Calculated properties

FeTa₄Te₄ (space group #55) / r²SCAN+rVV10 / distance to the convex hull: 0.0 meV per atom / cohesive energy per atom: 5.75 eV atom⁻¹ / DOS at the Fermi level: 0.25 per eV per atom / Sommerfeld constant without mass enhancement: 5.40 mJ/(mol K²) / calculated density: 9.11 g/cm³ / E_form (SOC): -0.384 eV atom⁻¹
GeNiPd (space group #189) / DFT (r2SCAN) / distance to the convex hull: 42 meV per atom / cohesive energy per atom: 4.61 eV atom⁻¹ / DOS at the Fermi level: 0.26 per eV per atom / Sommerfeld constant without mass enhancement: 1.86 mJ/(mol K²) / calculated density: 9.84 g/cm³ [experiment: GeNiPd (PbFCl type, P4/nmm): density 9.74 g/cm³ (X-ray density, X-ray diffraction)]
GeMn₃Pd₄ (space group #139) / DFT (r2SCAN) / distance to the convex hull: 37 meV per atom / cohesive energy per atom: 4.22 eV atom⁻¹ / DOS at the Fermi level: 0.31 per eV per atom / Sommerfeld constant without mass enhancement: 5.84 mJ/(mol K²) / calculated density: 9.31 g/cm³
RhTi (space group #65) / DFT (r2SCAN) / distance to the convex hull: 6 meV per atom / cohesive energy per atom: 5.87 eV atom⁻¹ / DOS at the Fermi level: 0.96 per eV per atom / Sommerfeld constant without mass enhancement: 4.52 mJ/(mol K²) / calculated density: 8.51 g/cm³ [experiment: RhTi (phase not stated): Sommerfeld coefficient 4.92 mJ/(mol K²) (low-temperature specific heat), density 8.31 g/cm³]
Ca₂Cu₆Sb₅ (space group #139) / DFT (r2SCAN) / distance to the convex hull: 105 meV per atom / cohesive energy per atom: 3.36 eV atom⁻¹ / DOS at the Fermi level: 0.21 per eV per atom / Sommerfeld constant without mass enhancement: 6.5 mJ/(mol K²) / calculated density: 6.51 g/cm³ / E_form (SOC): -0.259 eV atom⁻¹
Pt2CuAg (space group R-3m) / DFT (r2SCAN) / distance to the convex hull: 2 meV per atom / cohesive energy per atom: 4.66 eV atom⁻¹ / DOS at the Fermi level: 0.38 per eV per atom / Sommerfeld constant without mass enhancement: 3.60 mJ/(mol K²) / calculated density: 15.73 g/cm³ / E_form (SOC): -0.119 eV atom⁻¹
Br₉Cu₂K₃Pd (space group #164) / r²SCAN+rVV10 / distance to the convex hull: 16 meV per atom / cohesive energy per atom: 2.95 eV atom⁻¹ / DOS at the Fermi level: 0.26 per eV per atom / Sommerfeld constant without mass enhancement: 9.3 mJ/(mol K²) / calculated density: 4.46 g/cm³
TiSb2 (space group I4/mcm) / DFT (r2SCAN) / distance to the convex hull: 0.0 meV per atom / cohesive energy per atom: 3.68 eV atom⁻¹ / DOS at the Fermi level: 0.18 per eV per atom / Sommerfeld constant without mass enhancement: 1.26 mJ/(mol K²) / calculated density: 7.44 g/cm³ / E_form (SOC): -0.414 eV atom⁻¹
SrRhPtAl5 (space group Imm2) / DFT (r2SCAN) / distance to the convex hull: 40 meV per atom / cohesive energy per atom: 4.65 eV atom⁻¹ / DOS at the Fermi level: 0.40 per eV per atom / Sommerfeld constant without mass enhancement: 7.52 mJ/(mol K²) / calculated density: 5.73 g/cm³ / E_form (SOC): -0.792 eV atom⁻¹
LaY2Al6 (space group P6/mmm) / DFT (r2SCAN) / distance to the convex hull: 56 meV per atom / cohesive energy per atom: 4.26 eV atom⁻¹ / DOS at the Fermi level: 0.45 per eV per atom / Sommerfeld constant without mass enhancement: 9.54 mJ/(mol K²) / calculated density: 3.99 g/cm³
Al₂Ge₂Sc (space group #164) / DFT (r2SCAN) / distance to the convex hull: 13 meV per atom / cohesive energy per atom: 4.17 eV atom⁻¹ / DOS at the Fermi level: 0.36 per eV per atom / Sommerfeld constant without mass enhancement: 4.20 mJ/(mol K²) / calculated density: 4.23 g/cm³
La4AgSn8 (space group Pmm2) / DFT (r2SCAN) / distance to the convex hull: 24 meV per atom / cohesive energy per atom: 4.10 eV atom⁻¹ / DOS at the Fermi level: 0.43 per eV per atom / Sommerfeld constant without mass enhancement: 13.3 mJ/(mol K²) / calculated density: 7.07 g/cm³ / E_form (SOC): -0.666 eV atom⁻¹
BaCu₂GaSn (space group #129) / DFT (r2SCAN) / distance to the convex hull: 134 meV per atom / cohesive energy per atom: 3.47 eV atom⁻¹ / DOS at the Fermi level: 0.49 per eV per atom / Sommerfeld constant without mass enhancement: 5.75 mJ/(mol K²) / calculated density: 6.84 g/cm³ / E_form (SOC): -0.282 eV atom⁻¹
Fe (iron) (space group #63) / DFT (r2SCAN) / distance to the convex hull: 115 meV per atom / cohesive energy per atom: 4.55 eV atom⁻¹ / DOS at the Fermi level: 0.75 per eV per atom / Sommerfeld constant without mass enhancement: 1.78 mJ/(mol K²) / calculated density: 7.63 g/cm³ [experiment: Fe (Im-3m): cohesive energy 415.5 kJ/mol, Sommerfeld coefficient 4.98 mJ/(mol K²) (low temperature, low-temperature heat capacity); Fe (cubic): density 7.86 g/cm³ (293 K)]
Cs2Rb(CO3)2 (space group C2/m) / DFT (r2SCAN) / distance to the convex hull: 19 meV per atom / cohesive energy per atom: 4.85 eV atom⁻¹ / DOS at the Fermi level: 0.90 per eV per atom / Sommerfeld constant without mass enhancement: 23.3 mJ/(mol K²) / calculated density: 3.68 g/cm³
CaCu₂Ga₂Mg (space group #164) / DFT (r2SCAN) / distance to the convex hull: 35 meV per atom / cohesive energy per atom: 3.21 eV atom⁻¹ / DOS at the Fermi level: 0.34 per eV per atom / Sommerfeld constant without mass enhancement: 4.86 mJ/(mol K²) / calculated density: 5.04 g/cm³
Ag₂La₃Mg₇ (space group #166) / DFT (r2SCAN) / distance to the convex hull: 36 meV per atom / cohesive energy per atom: 2.63 eV atom⁻¹ / DOS at the Fermi level: 0.80 per eV per atom / Sommerfeld constant without mass enhancement: 22.4 mJ/(mol K²) / calculated density: 4.31 g/cm³
Ir₂Ni₂Ru (space group #71) / DFT (r2SCAN) / distance to the convex hull: 59 meV per atom / cohesive energy per atom: 5.94 eV atom⁻¹ / DOS at the Fermi level: 1.21 per eV per atom / Sommerfeld constant without mass enhancement: 14.20 mJ/(mol K²) / calculated density: 15.7 g/cm³ / E_form (SOC): 0.020 eV atom⁻¹
Sc3RuIn3Sn2 (space group P-62m) / DFT (r2SCAN) / distance to the convex hull: 43 meV per atom / cohesive energy per atom: 4.07 eV atom⁻¹ / DOS at the Fermi level: 0.24 per eV per atom / Sommerfeld constant without mass enhancement: 5.13 mJ/(mol K²) / calculated density: 6.80 g/cm³ / E_form (SOC): -0.510 eV atom⁻¹
Be₁₇Ru₃ (space group #204) / DFT (r2SCAN) / distance to the convex hull: 0.0 meV per atom / cohesive energy per atom: 4.46 eV atom⁻¹ / DOS at the Fermi level: 0.14 per eV per atom / Sommerfeld constant without mass enhancement: 6.8 mJ/(mol K²) / calculated density: 4.21 g/cm³ [experiment: density 4.158 g/cm³ (X-ray density)]
Fe₇Ni₅ (space group #65) / DFT (r2SCAN) / distance to the convex hull: 55 meV per atom / cohesive energy per atom: 4.70 eV atom⁻¹ / DOS at the Fermi level: 0.69 per eV per atom / Sommerfeld constant without mass enhancement: 19.6 mJ/(mol K²) / calculated density: 8.29 g/cm³
GeScZn (space group #194) / DFT (r2SCAN) / distance to the convex hull: 0.0 meV per atom / cohesive energy per atom: 3.75 eV atom⁻¹ / DOS at the Fermi level: 0.17 per eV per atom / Sommerfeld constant without mass enhancement: 1.20 mJ/(mol K²) / calculated density: 5.73 g/cm³
B₃HfZr (space group #63) / DFT (r2SCAN) / distance to the convex hull: 16 meV per atom / cohesive energy per atom: 7.07 eV atom⁻¹ / DOS at the Fermi level: 0.23 per eV per atom / Sommerfeld constant without mass enhancement: 2.70 mJ/(mol K²) / calculated density: 8.86 g/cm³ / E_form (SOC): -0.949 eV atom⁻¹
Al₃IrNi₂Ti₃ (space group #189) / DFT (r2SCAN) / distance to the convex hull: 97 meV per atom / cohesive energy per atom: 5.23 eV atom⁻¹ / DOS at the Fermi level: 0.39 per eV per atom / Sommerfeld constant without mass enhancement: 8.37 mJ/(mol K²) / calculated density: 6.88 g/cm³ / E_form (SOC): -0.640 eV atom⁻¹
Sc3PtC4 (space group Immm) / DFT (r2SCAN) / distance to the convex hull: 70 meV per atom / cohesive energy per atom: 6.61 eV atom⁻¹ / DOS at the Fermi level: 0.17 per eV per atom / Sommerfeld constant without mass enhancement: 3.20 mJ/(mol K²) / calculated density: 6.67 g/cm³ / E_form (SOC): -0.582 eV atom⁻¹
Ge₁₃PPtSi₁₇ (space group #6) / DFT (r2SCAN) / distance to the convex hull: 50 meV per atom / cohesive energy per atom: 4.35 eV atom⁻¹ / DOS at the Fermi level: 0.07 per eV per atom / Sommerfeld constant without mass enhancement: 4.8 mJ/(mol K²) / calculated density: 4.08 g/cm³ / E_form (SOC): -0.013 eV atom⁻¹
AgPdTe₄ (space group #10) / r²SCAN+rVV10 / distance to the convex hull: 27 meV per atom / cohesive energy per atom: 3.11 eV atom⁻¹ / DOS at the Fermi level: 0.47 per eV per atom / Sommerfeld constant without mass enhancement: 6.60 mJ/(mol K²) / calculated density: 7.84 g/cm³ / E_form (SOC): -0.165 eV atom⁻¹
cubic strontium chromite (SrCrO3) / DFT (r2SCAN) / distance to the convex hull: 23 meV per atom / cohesive energy per atom: 5.44 eV atom⁻¹ / DOS at the Fermi level: 0.45 per eV per atom / Sommerfeld constant without mass enhancement: 5.25 mJ/(mol K²) / calculated density: 5.63 g/cm³
MgRh₃ (space group #139) / DFT (r2SCAN) / distance to the convex hull: 37 meV per atom / cohesive energy per atom: 4.74 eV atom⁻¹ / DOS at the Fermi level: 0.71 per eV per atom / Sommerfeld constant without mass enhancement: 6.64 mJ/(mol K²) / calculated density: 9.77 g/cm³
La₂Pt₃RhSb₄ (space group #115) / DFT (r2SCAN) / distance to the convex hull: 49 meV per atom / cohesive energy per atom: 5.01 eV atom⁻¹ / DOS at the Fermi level: 0.40 per eV per atom / Sommerfeld constant without mass enhancement: 9.4 mJ/(mol K²) / calculated density: 10.6 g/cm³ / E_form (SOC): -0.936 eV atom⁻¹
Ga₃Mg₃Pd₂Pt (space group #189) / DFT (r2SCAN) / distance to the convex hull: 37 meV per atom / cohesive energy per atom: 3.68 eV atom⁻¹ / DOS at the Fermi level: 0.26 per eV per atom / Sommerfeld constant without mass enhancement: 5.58 mJ/(mol K²) / calculated density: 7.53 g/cm³ / E_form (SOC): -0.616 eV atom⁻¹
Co₂Ga₃La₃ (space group #12) / DFT (r2SCAN) / distance to the convex hull: 60 meV per atom / cohesive energy per atom: 4.18 eV atom⁻¹ / DOS at the Fermi level: 0.50 per eV per atom / Sommerfeld constant without mass enhancement: 9.52 mJ/(mol K²) / calculated density: 7.06 g/cm³